When Ge₅Si (Imm2) is calculated with GFN1-xTB (tight binding), the cell volume is 287.3 Å³ and the number of formula units Z is 2.
When CuF₃ (P6₃22) is calculated with DFT-PBE, the volume of the conventional unit cell is 89.68 Å³ and the number of atoms in the cell is 8.
We ran SevenNet-0 (machine-learned potential) on MgGeZnSe₃ (P3m1) and found that its unit-cell volume (6 atoms) is 140.4 Å³.
We ran MS-B86bl on Sc₃RhCu₂Al₃ (P6̄2m) and found that its unit-cell volume is 153.7 Å³ and its number of atoms in the cell is 9.
When Cu₃Al (I4/mmm) is calculated with HSE12, the volume of the unit cell is 99.76 Å³ and the number of atoms in the cell is 8.
When Co5Ni3Si2Ge2 (Pmm2) is calculated with PET-OMat-S (machine-learned potential), the volume of the conventional unit cell (12 atoms) is 134.8 Å³.
When Ca2Cu(PO4)2 (C2/m) is calculated with r2SCAN+U+rVV10, the cell volume V is 328.6 Å³ and the number of atoms in the cell is 26.
We ran rSCAN on delta1-MoN and found that its cell volume V is 20.13 Å³ and its number of formula units Z is 1.
We ran DFT-r2SCAN on MgMnFe₂As₂ (P4mm) and found that its volume of the unit cell is 92.10 Å³, its number of formula units Z is 1 and its volume per atom is 15.35 Å³.
We ran DFT (LDA) on Al₄C₂Ge (R3m) and found that its volume of the unit cell (hexagonal axes) is 297.1 Å³ and its number of formula units Z is 3.
We ran DFT-r2SCAN on CaV₂O₆ (C2/m) and found that its cell volume (18 atoms) is 221.6 Å³ and its volume per atom is 12.31 Å³.
We ran DFT-HSE06 on Mg₂Zn₃Se₂O₃ (P1) and found that its cell volume (10 atoms) is 158.2 Å³ and its volume per atom is 15.82 Å³.
We ran DFT-r2SCAN on Y₂CoGe₆ (Amm2) and found that its unit-cell volume (Z = 2) is 344.7 Å³ and its volume per atom is 19.15 Å³.
When LiNb₂Se₄ (Pmma) is calculated with r2SCAN+D4, the cell volume V is 283.1 Å³ and the number of atoms in the cell is 14.
When Al₂SnS₄ (Cmcm) is calculated with DFT-r2SCAN, the unit cell volume is 528.6 Å³ and the number of formula units Z is 4.
We ran DFT-PBE on HfZr₃C₂N₂ (Cm) and found that its unit cell volume is 199.9 Å³ and its number of atoms in the cell is 16.